First-principles data

Within DFT (LDA), marcasite-type FeSe2 (remark: doubtful) is found to have a unit cell volume of 94.26 Å³ and a number of atoms in the cell of 6.

D1a MoNi4 was studied in DFT (r2SCAN), where its unit cell volume (10 atoms) equals 113.2 Å³.

Within vdW-DF-cx, Rh2Ir [Immm, No. 71] is found to have a unit cell volume of 82.82 Å³ and a number of formula units Z of 2.

Within DFT (r2SCAN), Sr2Cu2Zn [Immm, No. 71] is found to have a unit cell volume (10 atoms) of 247.2 Å³ and a volume per atom of 24.72 Å³.

Mg2Zn2SnWO8 [C2/m] was studied in SevenNet-l3i5 (machine-learned potential), where its unit cell volume equals 334.6 Å³ and its number of formula units Z equals 2.

Within DFT-PBE, V5Fe2B12 [Immm, No. 71] is found to have a unit cell volume of 298.7 Å³, a number of formula units Z of 2 and a volume per atom of 7.860 Å³.

MgPdZn2 [I4/mmm] was studied in r2SCAN+rVV10, where its unit cell volume (8 atoms) equals 116.6 Å³ and its volume per atom equals 14.58 Å³.

Within DFT (r2SCAN), Na7LiTe4 [P-43m] is found to have a unit cell volume of 373.3 Å³ and a number of formula units Z of 1.

Within hybrid DFT (HSE06), TaNbCo2Si2 [P-4m2, No. 115] is found to have a unit cell volume (6 atoms) of 86.40 Å³.

Within PET-MAD-S 1.6 (machine-learned potential), zinc-blende ZnSe [F-43m, No. 216] is found to have a unit cell volume of 181.9 Å³, a number of atoms in the cell of 8 and a volume per atom of 22.74 Å³.

LaNiGaGe [Cmcm, No. 63] was studied in DFT (LDA), where its unit cell volume (Z = 4) equals 294.2 Å³.

Within DFT (r2SCAN), Mn7Al6B28 [P6/m, No. 175] is found to have a unit cell volume of 348.9 Å³ and a number of formula units Z of 1.